formula	space group	theory	DOS at E$_F$ [per eV per atom]
Au$_3$In$_3$Sb	#148	r²SCAN	0.36
BiHfSe	#156	r2SCAN+rVV10	0.43
Y$_3$Cu$_3$Ga$_8$	#12	r²SCAN	0.35
Ti$_3$Mn$_2$Ga$_3$	#189	r²SCAN	0.40
LaNiAuGa$_2$	#129	r²SCAN	0.61
NiAu$_5$In$_4$	#12	r²SCAN	0.38
Li$_2$TaO$_3$	#71	r²SCAN	0.18
Cu$_5$Au$_4$	#139	r²SCAN	0.26
BaGaN	Pmma	r2SCAN+rVV10	0.16
FePd$_5$	#189	r²SCAN	0.64
NaHoPd$_6$O$_8$	#200	r²SCAN	0.14
Y$_3$Ni$_4$Si$_4$	#71	r²SCAN	0.54
Gd2Ni7	R-3m	r²SCAN	0.78
Y$_3$Ge$_2$Se	#71	r²SCAN	0.42
La$_6$Ag$_2$Zn	#164	r²SCAN	0.95
BaNiPtIn$_2$	#129	r²SCAN	0.58
Y$_5$RhAu$_2$	#55	r²SCAN	0.80
CaPd$_9$Sn$_2$	#123	r²SCAN	0.46
tau-MnAl	P4/mmm	r²SCAN	0.36
YCo$_2$Zn$_3$	#74	r²SCAN	0.44
BaCrN$_3$	#11	r²SCAN	0.11
Sc$_2$Pd$_2$Ga	#71	r²SCAN	0.58
Ca$_2$Pt$_4$GeSi$_3$	#115	r²SCAN	0.39
MgZr2Pd2	P4/mbm	r²SCAN	0.57
CrCo$_{14}$Ni	#123	r²SCAN	0.69
Zr2Mo4C3As3	C2/c	r²SCAN	0.44
Zr$_3$Ta$_4$	#139	r²SCAN	1.12
Ga$_5$Al$_2$	#127	r²SCAN	0.34
ordered Ba$_{0.5}$Ca$_{1.5}$Zn	#99	r²SCAN	0.73
AgBi2PuO8	C2/m	r²SCAN	0.067
Lu$_2$Au	#62	r²SCAN	0.53
YCo$_2$AlC	#63	r²SCAN	0.51